Within HSE06, the (110) surface of Ti2TaBi in P4/mmm (4.9 Å film) (remark: doubtful: it includes the strain energy of another functional's geometry) is found to have a γ_surf of 1.36 J/m2.
Within r2SCAN, a (100)-oriented Al2Au2Th surface in P4/nmm is found to have a γ_surf of 1.47 J/m2.
a (010)-oriented V7RuSc8O32 surface in C2 was studied in r2SCAN, where its γ_surf equals 0.45 J/m2.
The (111) surface of antiperovskite La3AlN in Pm-3m (ending in half a plane of N over La3Al) was studied in r2SCAN+rVV10, where its γ_surf equals 1.25 J/m2.
a (110)-oriented Pb2Si2O7 surface in C2 was studied in r2SCAN (remark: may be polar), where its γ_surf equals 0.84 J/m2.
The (130) surface of Ba5Ru2O9(O2) in C2/c was studied in r2SCAN, where its γ_surf equals 0.79 J/m2.
a (111)-oriented L12 Ag3Mg surface was studied in r2SCAN, where its γ_surf equals 0.93 J/m2.
Within LDA, a (11-20)-oriented Zn2Au2YMg surface in P-3m1 (4.4 Å thin film) (remark: doubtful: it includes the strain energy of another functional's geometry) is found to have a γ_surf of 1.58 J/m2.
a (001)-oriented GaCuMg4 surface in C2/c (4.8 Å thin film) was studied in r2SCAN+SOC (remark: doubtful: it includes the strain energy of another functional's geometry), where its γ_surf equals 0.91 J/m2.
Within r2SCAN+rVV10, a (010)-oriented SnRb2Cl2F2 surface in Pnma is found to have a γ_surf of 0.17 J/m2.
Within r2SCAN, a (111)-oriented Ru6Nb2B surface in Fm-3m is found to have a γ_surf of 2.85 J/m2.
a (001)-oriented Bi2AlTi7O2 surface in I4/mmm was studied in r2SCAN, where its γ_surf equals 0.46 J/m2.
Within r2SCAN+rVV10, a (001)-oriented SnZnSb2 surface in Pmma is found to have a γ_surf of 0.55 J/m2.
a (10-1)-oriented ZrTeSeS surface in P21/m (top layer Te, then S) was studied in r2SCAN+rVV10, where its γ_surf equals 0.37 J/m2.
Within r2SCAN+D3(BJ)-ATM, the (100) surface of Cs2VF4 in I4/mmm (4.2 Å film) (remark: not the ground state; doubtful: it includes the strain energy of another functional's geometry) is found to have a γ_surf of 0.45 J/m2.
Within r2SCAN+rVV10, a (211)-oriented Hg3Te2Cl2 surface in I213 is found to have a γ_surf of 0.39 J/m2.